First-principles data

DFT-PBEsol run on tetragonal NbTaK2O6 [P4mm] finished: unit cell volume = 127.3 Å³, number of atoms in the cell = 10
DFT (r2SCAN) run on hexagonal Sn12EuSr3O16 [P-6] finished: volume of the conventional unit cell = 579.2 Å³, number of formula units Z = 1